compound  space group  experimental value  functional  E_f [eV/atom]
Ni7Au  Fm-3m  -  r²SCAN  0.10
Y2RhAu  P4/mmm  -  r²SCAN  -0.89
Na2Si2O5  Cmme, No. 67  Na2Si2O5 (SOL-A): formation enthalpy -590.36 kcal/mol (298 K)  r²SCAN  -2.69
NbV5  Cmmm, No. 65  -  PET-OMAD-S (machine-learned potential)  0.03